Compound; Space group; Functional; Formation enthalpy [eV per atom]
NaSbBr2Cl4; P42/m; r2SCAN+rVV10; -1.11